Q: What does HSE06 give for Ba-site K in BaGeO3 in P212121 (remark: further charges may be stable)?
A: The transition level above valence band (+1/-1) is 0.84 eV and the transition level below conduction band (+1/-1) is 4.64 eV.

Task: estimate the r²SCAN+U result for Mn2O7Pt2 in Fd-3m.
Answer: rms displacement along one axis at 0 K (Mn) 0.043 Å, rms displacement along one axis at 0 K (Pt) 0.024 Å and rms displacement along one axis at 0 K (O) 0.054 Å

Q: What does r²SCAN give for BaGaIrNi in R3m?
A: The states at the Fermi level is 0.67 per eV per atom.

Task: estimate the r²SCAN shifted to the HSE06 gap result for stannite Cu2MnSnSe4 in I-42m.
Answer: refractive index at 589 nm (across c) 2.91 and refractive index at 589 nm (along c) 3.37

Q: What does r²SCAN give for Ni2Ti3Zr in C2/m?
A: The plasma frequency is 2.05 eV, the rms Fermi velocity is 1.75 ×10⁵ m/s, the resistivity times mean free path is 22.2 ×10⁻¹⁶ Ω m², the lowest plasma frequency is 1.90 eV, the highest plasma frequency is 2.31 eV and the resistivity times mean free path along best axis is 18.0 ×10⁻¹⁶ Ω m².

Task: estimate the r²SCAN with HSE06 band edges result for N-site O in AlN in P42/mnm (under the most favorable growth conditions for the defect) (remark: further charges may be stable).
Answer: formation energy with Fermi level in mid gap -0.17 eV

Task: estimate the r²SCAN result for RhIr2Al8 in Immm.
Answer: calculated band gap with spin-orbit coupling 0.00 eV

Q: What does r²SCAN+U, with HSE06's ε∞ give for alpha-Cu3V2O8 in P-1?
A: The static dielectric constant is 9.8.

Q: What does r²SCAN give for Al4NiSc2Si2 in I4/mmm?
A: The wavelength (dip in reflectance) is 540 nm and the reflectance (dip in reflectance) is 48 %.

Task: estimate the r²SCAN result for CoGeMgRu in F-43m.
Answer: elastic constant (C11) 260 GPa, elastic constant (C12) 101 GPa and elastic constant (C44) 93.5 GPa

Q: What does r²SCAN give for F6PbZn in R-3?
A: The rms displacement along one axis at 298 K (Pb) is 0.098 Å, the rms displacement along one axis at 298 K (Zn) is 0.106 Å and the rms displacement along one axis at 298 K (F) is 0.133 Å.

Task: estimate the r²SCAN+D4 result for corundum-type Mg4O9Ta2 in P-3c1 (remark: the highest polar mode's).
Answer: TO phonon at Γ 769 cm⁻¹